DFT results

When In4AlAs3Sb2 in Cm, No. 8 is calculated with PET-MAD-S 1.6 (machine-learned potential), the unit cell volume (20 atoms) is 592.5 Å³ and the volume per atom is 29.63 Å³.
We ran r2SCAN on ZrTc2 in I41/amd, No. 141 and found that its unit cell volume is 204.0 Å³ and its number of atoms in the cell is 12.